Simulation summary

- PdWO4 (P-1): r²SCAN+U total magnetic moment per formula unit 0.00 μB
- Re3Te2S2Cl (P-1): DFT-PBE total spin moment 0.00 μB per formula unit